When ZnTiZrHf in P4mm is calculated with r²SCAN, the λ_dip (reflectance) is 460 nm and the reflectance at the local minimum of the reflection spectrum is 45 %.
We ran r²SCAN on Cu₅Mo in P4/mmm and found that its λ_dip (reflectance) is 460 nm and its reflectance at the local minimum of the reflection spectrum is 54 %.
We ran r²SCAN on ordered CaZn₂Ga₁.₅Al₀.₅ in P4̄m2 and found that its λ_dip (reflectance) is 440 nm and its reflectance at the local minimum of the reflection spectrum is 52 %.
When NiZn8 in I4/mmm is calculated with r²SCAN, the λ_dip (reflectance) is 420 nm and the reflectance at the local minimum of the reflection spectrum is 59 %.
We ran r²SCAN on InZnAu₂Sr in I4̄m2 and found that its λ_dip (reflectance) is 720 nm and its reflectance at the local minimum of the reflection spectrum is 67 %.
We ran r²SCAN on GaAu₃Ca₂ in Pmm2 and found that its λ_dip (reflectance) is 560 nm and its reflectance at the local minimum of the reflection spectrum is 47 %.
We ran r²SCAN on ZrAs in Fm-3m and found that its λ_dip (reflectance) is 630 nm and its reflectance at the local minimum of the reflection spectrum is 35 %.
We ran r²SCAN on B6C in R-3m and found that its λ_dip (reflectance) is 650 nm and its reflectance at the local minimum of the reflection spectrum is 30 %.
When CuCaSrGeSi₂ in Fmmm is calculated with r²SCAN, the λ_dip (reflectance) is 400 nm and the reflectance at the local minimum of the reflection spectrum is 42 %.
We ran r²SCAN on SnPdCoTi in F4̄3m and found that its λ_dip (reflectance) is 500 nm and its reflectance at the local minimum of the reflection spectrum is 39 %.
We ran r²SCAN on MgAg3 in I4/mmm and found that its λ_dip (reflectance) is 460 nm and its reflectance at the local minimum of the reflection spectrum is 49 %.
We ran r²SCAN on antiperovskite SnMn₃N and found that its λ_dip (reflectance) is 440 nm and its reflectance at the local minimum of the reflection spectrum is 41 %.